Computed values

We ran r²SCAN+U on CoSbF6 (space group P2) and found that its cell volume is 189.0 Å³, its number of formula units Z is 2 and its volume per atom is 11.81 Å³.
When NaAu2 (space group P63/mmc) is calculated with GGA-PBE, the cell volume is 251.7 Å³ and the number of formula units Z is 4.
We ran DFT-LDA on Ag2PdO2 (space group Immm) and found that its cell volume is 127.5 Å³ and its number of formula units Z is 2.
We ran r²SCAN on NiIrO4 (space group P2/c) and found that its cell volume (12 atoms) is 119.4 Å³ and its volume per atom is 9.950 Å³.
We ran r²SCAN+rVV10 on Ba3(SH)4S (space group P-3m1) and found that its cell volume (12 atoms) is 315.2 Å³.
We ran GGA-PBEsol on ScYAl2N4 (space group P2/m) and found that its cell volume (8 atoms) is 84.22 Å³.
We ran r²SCAN on KGd2N2 (space group I4/mmm) and found that its cell volume is 221.4 Å³ and its number of formula units Z is 2.
We ran LAK on CsErZnSe3 (space group Cmcm) and found that its cell volume (Z = 4) is 741.1 Å³.
When TiSiC2 (space group Pmm2) is calculated with GGA-PBEsol, the cell volume (Z = 1) is 44.29 Å³.
We ran r²SCAN on Tl3VO4 (space group Imm2) and found that its cell volume (16 atoms) is 314.6 Å³.
We ran GGA-PBEsol on ScLuO3 (space group C2/m) and found that its cell volume is 239.9 Å³ and its number of atoms in the cell is 20.
We ran rMS-RPBEl on Sr4SSe3 (space group Pmmm) and found that its cell volume is 250.5 Å³ and its number of atoms in the cell is 8.